Q: What does r²SCAN give for MnNiPdPt (Pmmm, #47)?
A: The volume of the conventional unit cell (4 atoms) is 55.08 Å³.

Q: What does AM05 give for TiCu4 (I4/m, #87)?
A: The unit-cell volume (10 atoms) is 121.6 Å³ and the volume per atom is 12.16 Å³.

Task: estimate the MACE-MPA-0 (machine-learned potential) result for Fe4Pt (I4/mmm, #139).
Answer: unit cell volume 128.1 Å³ and number of formula units Z 2

Task: estimate the LDA result for PtAgPb (Imma, #74).
Answer: unit-cell volume 229.9 Å³ and number of atoms in the cell 12